Calculated properties

| Formula | Symmetry | Functional | Result |
|---|---|---|---|
| orthorhombic HfTaB$_{4}$ | Immm | MACE-MPA-0 (machine-learned potential) | unit-cell volume 115.3 Å³; number of formula units Z 2 |
| tetragonal MnRuP | P4/nmm | r2SCAN | unit cell volume 87.30 Å³; number of atoms in the cell 6 |
| orthorhombic Al$_{3}$B$_{4}$N$_{5}$As$_{2}$ | Imm2 | PBEsol | unit cell volume (Z = 2) 275.4 Å³ |
| monoclinic Ag$_{3}$BiCu$_{3}$O$_{8}$ | C2/m | r2SCAN | volume of the unit cell 451.2 Å³; number of formula units Z 2; volume per atom 15.04 Å³ |
| hexagonal LaRhP | P6$_{3}$/mmc | r2SCAN | cell volume 123.8 Å³; number of formula units Z 2; volume per atom 20.63 Å³ |
| monoclinic titanium orthosilicate (TiSiO$_{4}$) | P2 | rigid-ion Morse (force field) | unit cell volume (18 atoms) 292.7 Å³; volume per atom 16.26 Å³ |
| InSbO4 | P2/c | r2SCAN | volume of the unit cell 145.0 Å³; number of formula units Z 2; volume per atom 12.08 Å³ |
| Ba5As2OSe | P4/mmm | WC | unit cell volume (9 atoms) 303.4 Å³ |
| SmCo4B | #191 | PBE | unit cell volume (Z = 2) 151.6 Å³ |
| cubic Mn$_{4}$Ni$_{6}$CuGe$_{6}$ | Im$\bar{3}$m | r2SCAN | unit cell volume 458.3 Å³; number of formula units Z 2; volume per atom 13.48 Å³ |
| hexagonal Ta$_{4}$C$_{3}$Si | P6$_{3}$/mmc | PBEsol | unit-cell volume 195.5 Å³; number of formula units Z 2 |
| rhombohedral La$_{2}$NiFeO$_{6}$ | R$\bar{3}$ | r2SCAN | volume of the unit cell (hexagonal axes) 348.6 Å³; number of formula units Z 3 |
| cubic Ru$_{7}$Co | Fm$\bar{3}$m | r2SCAN | conventional cell volume 421.3 Å³; number of formula units Z 4 |
| TaOsP | Pnma | PET-MAD-S 1.6 (machine-learned potential) | unit cell volume (12 atoms) 171.0 Å³ |
| tetragonal CeZnSbO | P4/nmm | r2SCAN | unit cell volume 167.8 Å³; number of formula units Z 2; volume per atom 20.97 Å³ |
| trigonal Cd$_{4}$S$_{2}$SeTe | P3m1 | Stillinger-Weber (force field) | unit cell volume 220.9 Å³; number of formula units Z 1 |
| orthorhombic CaTi$_{2}$N$_{3}$ | Immm | r2SCAN | conventional cell volume (Z = 2) 142.2 Å³ |
| monoclinic In$_{2}$B$_{2}$PSbAs$_{2}$ | Pm | r2SCAN+SOC | unit cell volume (8 atoms) 166.4 Å³ |
| monoclinic CdZn$_{2}$O$_{3}$ | Cc | r2SCAN | cell volume 314.4 Å³; number of formula units Z 4 |
| AuTeBr | P21/c | r2SCAN+D4 | unit cell volume (12 atoms) 352.8 Å³ |
| orthorhombic boron bismuthide (BBi) | Cmme | r2SCAN+rVV10 | volume of the conventional unit cell 310.9 Å³; number of formula units Z 8 |
| monoclinic Ta$_{3}$Hf$_{2}$CrSb$_{2}$ | Pm | PBE | cell volume (8 atoms) 150.9 Å³; volume per atom 18.87 Å³ |
| thortveitite-type Ca2As2O7 | C2/m | PBE0 | volume of the conventional unit cell 318.6 Å³; number of atoms in the cell 22 |
| orthorhombic LaInBr$_{4}$ | Pmc2$_{1}$ | optB86b-vdW | unit cell volume 369.8 Å³; number of formula units Z 2 |